potassium nickel iron fluoride KNiFeF6 in Pmmm, No. 47 by PBE0 => DFT-PBE0 energy gap Eg 4.64 eV
BaGeN2 in Cmce, No. 64 by PBE0 => DFT-PBE0 energy gap Eg 4.12 eV
Li3BeBrF4 in R3m, No. 160 by PBE0 => DFT-PBE0 energy gap Eg 8.10 eV